Simulation summary

Crystal, Functional, Relative energy (starting structure = 0) [eV]
"Si: silicon with 3 B added and 4 Si removed, in charge state −2, structure a63e53", PBEsol, 0.03